Simulation summary

Crystal	Symmetry	System	Functional	Remark	Result
Ge2Si2IBr	P3m1, No. 156	-	rev-vdW-DF2	-	total magnetic moment per atom 0.0 μB per atom
TiTlCs2Cl6	P-1, No. 2	-	r²SCAN+U+rVV10	-	volume per atom 32 Å³ per atom
SnLaMg	I4/mmm, No. 139	-	SCAN	doubtful: it includes the strain energy of another functional's geometry	formation energy per atom -0.7 eV per atom
InCu2Sm2	P4/mbm, No. 127	-	DFT-r2SCAN	metallic, and in good metals electrons carry most of the heat	B/G 2.68; longitudinal speed of sound 3.65 km/s; transverse sound velocity 1.82 km/s; average sound velocity 2.05 km/s; Debye temperature θD 217 K; amorphous limit of the lattice thermal conductivity 0.52 W/mK
ZrAsO4F	C2/m, No. 12	-	DFT-r2SCAN	-	mean on-site interatomic force constant (IFC) for Zr 353 N/m; mean on-site interatomic force constant (IFC) for As 806 N/m; mean on-site interatomic force constant (IFC) for O 289 N/m; mean on-site interatomic force constant (IFC) for F 129 N/m
AuNb3	Pm-3n, No. 223	-	DFT-r2SCAN	-	total magnetic moment per atom 0.2 μB per atom
SnCd2GeP4	I-4, No. 82	Va(P)	r²SCAN with HSE06 band edges	-	unpaired electron number in the q = +1 state 0.00; unpaired electron number in the q = 0 state 1; unpaired electron number in the q = -1 state 0.00
Al3CuPN5 (310)	C2221, No. 20	-	r²SCAN+rVV10	may be polar	E_surf 2.6 J/m²
NiAg4F6	P4/mnc, No. 128	-	r²SCAN+U	-	rate of change of the band gap with pressure -21.3 meV/GPa; calculated dE_g/d ln V 1.21 eV; calculated volume deformation potential of the minimum direct band gap 1.21 eV; slope of ln(magnetic moment) vs. ln(volume) 0.00; inverse volume compressibility 56.8 GPa
Mg8Rh2Ag	Cmmm	-	DFT-r2SCAN	-	imaginary part of the interband dielectric function at 0.5 eV 87; imaginary part of the interband dielectric function at 0.75 eV 56; imaginary part of the interband dielectric function at 1 eV 31; imaginary part of the interband dielectric function at 1.25 eV 20; imaginary part of the interband dielectric function at 1.5 eV 16; imaginary part of the interband dielectric function at 2 eV 15
Al4GaInPd4	C2/m, No. 12	-1% axial strain in the [001] direction	optB86b-vdW	-	electronic density of states near the Fermi level (within about 0.2 eV) 0.259 states/eV per atom
ZrHf7O16	P-1, No. 2	Nb(Zr)	r²SCAN with HSE06 band edges	-	transition level ε(0/-1) measured from the VBM 4.26 eV
Ta2S	Pbcm, No. 57	-	DFT-r2SCAN	-	Ta 5d orbital occupancy per atom 4.0; band center ε_5d − EF of occupied Ta states -2.76 eV; S 3p orbital occupancy per atom 4.4; band center ε_3p − EF of occupied S states -5.44 eV
beta-Ni2As2O7	C2/m	(010) surface, ending in Ni over 2 O, from the bulk band edges	r²SCAN+U	-	surface EA 4.2 eV
Ni4TiZrSi4	Cmmm, No. 65	-	MS-B86bl	-	volume per atom 13 Å³ per atom
Zr(0001) on Zr5Te6(10-11)	-	-	r²SCAN+rVV10	-	W_sep 1.91 J/m²; shortest nearest-neighbor distance across the interface 2.73 Å; contact potential difference 0.31 eV
WCrGaO6	P42nm, No. 102	T = 300 K	r²SCAN+U	-	lattice thermal conductivity along the a axis 12 W/mK; lattice thermal conductivity along the b axis 12 W/mK; c-axis lattice thermal conductivity 10 W/mK
Fr2IF	P4/nmm, No. 129	-	r²SCAN+rVV10	-	volume per atom 43 Å³ per atom
CH5FO4PSc	P212121	-	r²SCAN and r²SCAN+rVV10	-	static k value 6
Pt2HfMgSb2	I-42d, No. 122	n-type carriers	HSE06 + spin-orbit coupling	-	thermopower S with 1e+18 carriers/cm³ at 900 K 11 μV K⁻¹; thermopower S with 1e+19 carriers/cm³ at 900 K -90 μV K⁻¹; thermopower S with 1e+20 carriers/cm³ at 900 K -130 μV K⁻¹
P2SeS4	C2/c, No. 15	-	DFT-r2SCAN	-	density 2.36 g cm⁻³; ΔE vs. competing phases 25 meV/atom; cohesive energy (E_coh) 3.19 eV per atom
K6HBr3Cl2	C2/m, No. 12	-	r²SCAN+rVV10	-	K 3p orbital occupancy per atom 6.0; band center ε_3p − E_VBM of occupied K states -12.70 eV; H 1s orbital occupancy per atom 1.6; band center ε_1s − E_VBM of occupied H states -0.04 eV; Br 4p orbital occupancy per atom 5.8; band center ε_4p − E_VBM of occupied Br states -1.75 eV
GaCoCr	P-3m1, No. 164	-	DFT-r2SCAN	-	formation energy per atom -0.1 eV per atom
AlNi3Ti2	P4/mmm, No. 123	-	DFT-r2SCAN	-	average Bader charge of Ti 1.36 e; average Bader charge of Ni -1.44 e; average Bader charge of Al 1.60 e
AlPt2Hf2Sb	I-42d, No. 122	-	DFT-r2SCAN	-	conduction-band Fröhlich electron–phonon coupling constant 0.307; polaron binding energy E_pol (electron) 7.4 meV; polaronic electron mass 0.78 m_0; average longitudinal optical (LO) phonon energy 24 meV
4H-silicon carbide	-	Be(Si)–Al(Si) complex	DFT-r2SCAN	Al_Si–Be_Si(+1) may not be converged; at or just beyond a band edge in HSE06	transition level ε(+1/0) measured from the VBM -0.03 eV
WMo2S3Te3	Cm	-	DFT (LDA)	doubtful	conduction-band effective mass 0.54 m_0
CuSb2S4	Fd-3m, No. 227	-	DFT-r2SCAN	-	unscreened Drude plasma energy 1.80 eV; lowest plasmon energy ħω_pl 17.78 eV; solar absorptivity of the opaque material 63 %; luminous transmittance of a 10 nm thick film 35 %; mean imaginary part of the interband dielectric function from 800 to 2500 nm 6.0
Ba2SrCaPt	P4/mmm	-	DFT-r2SCAN	-	reflectivity for light of wavelength 450 nm 23 %; reflectivity for light of wavelength 550 nm 59 %; reflectivity for light of wavelength 633 nm 68 %; reflectivity for light of wavelength 650 nm 67 %
orthorhombic CaVO3	Pnma	(100) surface	DFT-r2SCAN	-	E_surf 1.3 J/m²
MgGeTeO6	P-31c, No. 163	Sb(Te), host decomposition products as atomic reservoirs	r²SCAN with HSE06 band edges	further charges may be stable	formation energy E_f of the defect with charge 0 for a Fermi level at the top of the valence band 2.04 eV; formation energy E_f of the defect with charge -1 for a Fermi level at the top of the valence band 3.76 eV
VNbSrNaO6	P21, No. 4	-	PBEsol+DMFT at 600 K	-	magnetic-ion PDOS normalized to the total DOS at the poorer DMFT gap edge (0 when the gap is absent or determined by a wide band) 69 %